Computed values

Hf3GeO8 (I-42m), gap: HSE06, wavelength: 589, thickness: 500 by an independent-particle absorption spectrum (r²SCAN, shifted to HSE06's gap) -> computed absorption onset offset E_onset − Eg 0.21 eV, n at 589 nm 2.08, birefringence value (Δn) at λ = 589 nm 0.067
InCdSbTe (R3m) by an independent-particle absorption spectrum (r²SCAN, shifted to HSE06's gap) -> computed absorption onset offset E_onset − Eg 0.08 eV, birefringence value (Δn) at λ = 589 nm 0.121, n at 589 nm 3.56